formula  space group  method  result
ZnNpO4  Cmmm  DFT-r2SCAN  sizes of spin moments (with spin-orbit coupling, Np) 0.85 μB
Na2HgAuBr6  P1  r2SCAN+rVV10  sizes of spin moments (with spin-orbit coupling, Au) 0.37 μB
CrRhPt2  P4/mmm  DFT-r2SCAN  sizes of spin moments (with spin-orbit coupling, Cr) 2.90 μB; sizes of spin moments (with spin-orbit coupling, Rh) 0.33 μB; net spin moment (with spin-orbit coupling) 2.40 μB per formula unit
Na5PuO4  C2/m  DFT-r2SCAN  sizes of spin moments (with spin-orbit coupling, Pu) 3.32 μB
V2NiPt5  Pbam  DFT-r2SCAN  sizes of spin moments (with spin-orbit coupling, V) 1.63 μB; sizes of spin moments (with spin-orbit coupling, Ni) 0.60 μB; net spin moment (with spin-orbit coupling) 2.39 μB per formula unit
CoPt4Cu2  Cmmm  DFT-r2SCAN  sizes of spin moments (with spin-orbit coupling, Co) 2.27 μB; net spin moment (with spin-orbit coupling) 2.88 μB per formula unit
MnGa2Te3S  P1  r2SCAN+rVV10  sizes of spin moments (with spin-orbit coupling, Mn) 4.17 μB
NaLi2PuCl6  R3  r2SCAN+U  sizes of spin moments (with spin-orbit coupling, Pu) 4.55 μB; net spin moment (with spin-orbit coupling) 4.85 μB per formula unit
Bi2NiTcO6  P21/c  r2SCAN+U  sizes of spin moments (with spin-orbit coupling, Ni) 1.68 μB; sizes of spin moments (with spin-orbit coupling, Tc) 1.65 μB; net spin moment (with spin-orbit coupling) 0.98 μB per formula unit
TlMgMnTe3  P21/m  r2SCAN+rVV10  sizes of spin moments (with spin-orbit coupling, Mn) 4.07 μB
NiSbO4  I41md  r2SCAN+U  sizes of spin moments (with spin-orbit coupling, Ni) 1.23 μB; net spin moment (with spin-orbit coupling) 1.00 μB per formula unit
V2Pd5Pt5  C2/m  DFT-r2SCAN  sizes of spin moments (with spin-orbit coupling, V) 1.20 μB